P-type carriers in BaBi2F8 (No. 12) was studied in HSE06+SOC, where its maximum PF/τ at 300 K equals 10 ×10¹⁰ W/(m K² s), its maximum PF/τ at 600 K equals 20 ×10¹⁰ W/(m K² s) and its maximum PF/τ at 900 K equals 26 ×10¹⁰ W/(m K² s).